Crystal	Symmetry	Method	Remark	Result
triclinic C36H44	#2	r2SCAN+rVV10	-	energy above hull 100 meV/atom; cohesive energy 4.83 eV/atom; density 1.24 g/cm³
orthorhombic AuLaBaO3	#63	r²SCAN	-	energy above hull 70 meV/atom; cohesive energy 5.50 eV/atom; density 7.07 g/cm³; formation energy with spin-orbit coupling -2.513 eV/atom
monoclinic Nb3Se5Cl7	#11	r2SCAN+rVV10	-	energy above hull 5 meV/atom; cohesive energy 4.11 eV/atom; density 4.10 g/cm³
monoclinic NpCaRb2O4	#10	r2SCAN+U	-	energy above hull 0.0 meV/atom; density 6.03 g/cm³
monoclinic MnPb2TlCl8	#10	r2SCAN+U+rVV10	-	energy above hull 102 meV/atom; density 4.65 g/cm³; formation energy with spin-orbit coupling -1.184 eV/atom
monoclinic ThCr2KO8	#5	r2SCAN+U	One compound that might be among its lowest competing phases, K2Cr7Th3O38 (space group Ama2, with 100 atoms in its primitive cell), went uncalculated, so the energy above the hull may be too low	energy above hull 107 meV/atom
C17H12N2O3	Cc	r2SCAN+rVV10	-	energy above hull 187 meV/atom; cohesive energy 5.40 eV/atom; density 1.54 g/cm³
monoclinic AlCa2GeAs	#11	r²SCAN	-	energy above hull 32 meV/atom; cohesive energy 3.80 eV/atom; density 3.44 g/cm³